formula, symmetry, lab value, method, result
NiScPa₂S₅, Cmc2₁, -, DFT-r2SCAN, energy above hull 24 meV/atom; cohesive energy 5.79 eV/atom; states at Fermi level 0.48 per eV per atom; unenhanced Sommerfeld coefficient 10.08 mJ/(mol K²); density 7.18 g/cm³; formation energy with spin-orbit coupling -1.774 eV/atom
Sr₂Cu₂CoO₇, P1, -, r2SCAN+U, energy above hull 218 meV/atom; states at Fermi level 0.29 per eV per atom; unenhanced Sommerfeld coefficient 8.2 mJ/(mol K²); density 5.19 g/cm³
Dy₄RhIn, F4̄3m, -, DFT-r2SCAN, energy above hull 0.0 meV/atom; states at Fermi level 0.51 per eV per atom; unenhanced Sommerfeld coefficient 7.20 mJ/(mol K²); density 9.21 g/cm³
Ti₃Ir₂Zn, P4/mmm, -, DFT-r2SCAN, energy above hull 72 meV/atom; cohesive energy 5.64 eV/atom; states at Fermi level 0.88 per eV per atom; unenhanced Sommerfeld coefficient 12.42 mJ/(mol K²); density 10.95 g/cm³; formation energy with spin-orbit coupling -0.670 eV/atom
CaAu₈Zn₄, I4/mmm, -, DFT-r2SCAN, energy above hull 0.0 meV/atom; cohesive energy 3.08 eV/atom; states at Fermi level 0.27 per eV per atom; unenhanced Sommerfeld coefficient 8.3 mJ/(mol K²); density 13.74 g/cm³; formation energy with spin-orbit coupling -0.366 eV/atom
CoAu₅Zn₆, C2/m, -, DFT-r2SCAN, energy above hull 31 meV/atom; cohesive energy 2.73 eV/atom; states at Fermi level 0.21 per eV per atom; unenhanced Sommerfeld coefficient 5.9 mJ/(mol K²); density 13.16 g/cm³; formation energy with spin-orbit coupling -0.182 eV/atom
Sr₃ZnGa, Cmcm, -, r2SCAN+rVV10, energy above hull 23 meV/atom; cohesive energy 2.37 eV/atom; states at Fermi level 0.63 per eV per atom; unenhanced Sommerfeld coefficient 7.45 mJ/(mol K²); density 3.95 g/cm³
LaRuPN, P4/nmm, -, DFT-r2SCAN, energy above hull 0.0 meV/atom; cohesive energy 5.95 eV/atom; states at Fermi level 0.30 per eV per atom; unenhanced Sommerfeld coefficient 2.84 mJ/(mol K²); density 7.43 g/cm³
CsMnP₂S₇, C2, -, r2SCAN+rVV10, energy above hull 0.0 meV/atom; cohesive energy 3.68 eV/atom; states at Fermi level 0.10 per eV per atom; unenhanced Sommerfeld coefficient 2.8 mJ/(mol K²); density 2.87 g/cm³
Zr₄Pt₂N, Fd3̄m, -, DFT-r2SCAN, energy above hull 1 meV/atom; cohesive energy 6.87 eV/atom; states at Fermi level 0.20 per eV per atom; unenhanced Sommerfeld coefficient 3.22 mJ/(mol K²); density 10.43 g/cm³; formation energy with spin-orbit coupling -1.315 eV/atom
Sc₄AuC₂S, P6̄m2, -, DFT-r2SCAN, energy above hull 19 meV/atom; cohesive energy 5.84 eV/atom; states at Fermi level 0.29 per eV per atom; unenhanced Sommerfeld coefficient 5.52 mJ/(mol K²); density 5.59 g/cm³; formation energy with spin-orbit coupling -1.125 eV/atom
SrCePd₂Sb₂, P3̄m1, -, r2SCAN+rVV10, energy above hull 0.0 meV/atom; cohesive energy 4.56 eV/atom; states at Fermi level 0.60 per eV per atom; unenhanced Sommerfeld coefficient 8.46 mJ/(mol K²); density 7.42 g/cm³; formation energy with spin-orbit coupling -1.091 eV/atom
ZrPdPt4, C2/m, -, DFT-r2SCAN, energy above hull 92 meV/atom; cohesive energy 6.10 eV/atom; states at Fermi level 0.56 per eV per atom; unenhanced Sommerfeld coefficient 7.92 mJ/(mol K²); density 16.92 g/cm³; formation energy with spin-orbit coupling -0.651 eV/atom
Ni5Rh5Pt2, C2/m, -, DFT-r2SCAN, energy above hull 48 meV/atom; cohesive energy 5.16 eV/atom; states at Fermi level 1.02 per eV per atom; unenhanced Sommerfeld coefficient 28.8 mJ/(mol K²); density 12.8 g/cm³; formation energy with spin-orbit coupling -0.007 eV/atom
InGa₅Al, P4/mmm, -, DFT-r2SCAN, energy above hull 104 meV/atom; cohesive energy 2.78 eV/atom; states at Fermi level 0.34 per eV per atom; unenhanced Sommerfeld coefficient 5.53 mJ/(mol K²); density 5.95 g/cm³
Fr₆I₂Br₃, C2/m, -, r2SCAN+rVV10, energy above hull 74 meV/atom; states at Fermi level 0.13 per eV per atom; unenhanced Sommerfeld coefficient 3.4 mJ/(mol K²); density 4.69 g/cm³; formation energy with spin-orbit coupling -1.644 eV/atom
Ca₂Rh₆B, Fm3̄m, -, DFT-r2SCAN, energy above hull 87 meV/atom; cohesive energy 5.14 eV/atom; states at Fermi level 0.64 per eV per atom; unenhanced Sommerfeld coefficient 13.59 mJ/(mol K²); density 8.73 g/cm³
Mn, Cmcm, "Mn (I-43m): cohesive energy 279 kJ/mol; Mn (cubic complex, I-43m): density 7.47 g/cm³ (298 K); Mn (phase not stated): Sommerfeld coefficient 13.8 mJ/(mol K²) (2 to 4 K)", DFT-r2SCAN, energy above hull 84 meV/atom; cohesive energy 3.14 eV/atom; states at Fermi level 0.53 per eV per atom; unenhanced Sommerfeld coefficient 1.25 mJ/(mol K²); density 6.10 g/cm³
Rh₅Ga₄Al, P4/mmm, -, DFT-r2SCAN, energy above hull 1 meV/atom; cohesive energy 5.03 eV/atom; states at Fermi level 0.27 per eV per atom; unenhanced Sommerfeld coefficient 6.4 mJ/(mol K²); density 10.11 g/cm³
MnFeAl, P4/nmm, -, DFT-r2SCAN, energy above hull 45 meV/atom; cohesive energy 4.02 eV/atom; states at Fermi level 0.51 per eV per atom; unenhanced Sommerfeld coefficient 3.57 mJ/(mol K²); density 5.70 g/cm³
BaBi₂Sb, P4/mmm, -, r2SCAN+rVV10, energy above hull 102 meV/atom; cohesive energy 3.08 eV/atom; states at Fermi level 0.50 per eV per atom; unenhanced Sommerfeld coefficient 4.72 mJ/(mol K²); density 8.68 g/cm³; formation energy with spin-orbit coupling -0.572 eV/atom
BaLaAg₁₀, Pmmm, -, DFT-r2SCAN, energy above hull 21 meV/atom; cohesive energy 3.05 eV/atom; states at Fermi level 0.47 per eV per atom; unenhanced Sommerfeld coefficient 13.4 mJ/(mol K²); density 8.54 g/cm³
Mn₅Pd₁₅B, P4/mmm, -, DFT-r2SCAN, energy above hull 45 meV/atom; cohesive energy 4.35 eV/atom; states at Fermi level 0.62 per eV per atom; unenhanced Sommerfeld coefficient 30.7 mJ/(mol K²); density 10.11 g/cm³
Tl2Cu3(AsF6)F6, R-3m, -, r2SCAN+U+rVV10, energy above hull 84 meV/atom; states at Fermi level 0.37 per eV per atom; unenhanced Sommerfeld coefficient 15.8 mJ/(mol K²); density 5.37 g/cm³; formation energy with spin-orbit coupling -1.947 eV/atom